Computed values

Q: What does r²SCAN+U give for ZnSnVF6 (space group P-31c)?
A: The computed least direct gap is 1.83 eV and the computed band gap with spin-orbit coupling is 1.73 eV.

Q: What does r²SCAN+rVV10 give for CuZn(110) on Si-ended Ti3SiC2(0001) (312 MAX structure)?
A: The work of separation is 2.86 J/m², the work of adhesion (at most twice the metal's surface energy) is 2.86 J/m², the contact angle is 39 degrees and the spacing is 1.91 Å.